MnFeO2(OH) [#33] by r2SCAN+U+rVV10 => largest site-resolved magnetic moment 4.18 μB, μ_0M_s 0.00 T, energy advantage of parallel spin alignment over the best alternative arrangement -148.3 meV per magnetic atom
Ca5Cu2Zn [#140] by DFT-r2SCAN => average QTAIM charge of Ca 1.22 e, average QTAIM charge of Cu -1.73 e, average QTAIM charge of Zn -2.63 e
IrCu2Al [#10] by DFT (LDA) => volume per atom 12.4 Å³ per atom
MnAl12 [Im-3] by SevenNet-l3i5 (machine-learned potential) => lowest zone-centre optic mode frequency (negative when imaginary) 142.4 cm-1
stannite Cu2CdSiTe4, Li_Cd, at the chemical potential limit most favorable to the defect by r2SCAN+rVV10 with HSE06 band edges => ΔH_f (E_F = E_VBM + E_g/2) -0.07 eV
AgZnIn3 [#11] by DFT-r2SCAN => nearest-neighbour Ag–Zn distance 2.60 Å, nearest-neighbour Zn–In distance 2.67 Å
Hg5Se4Te [#160], -1.2% strain applied along the [0001] axis by Stillinger-Weber (force field) (remark: without LO-TO splitting) => highest phonon wavenumber at q = 0 (without LO–TO splitting) 214 cm-1
Ca2AgAu2Zn [#72] by DFT-r2SCAN => average QTAIM charge of Ca 1.42 e, average QTAIM charge of Ag -0.24 e, average QTAIM charge of Au -1.40 e, average QTAIM charge of Zn 0.21 e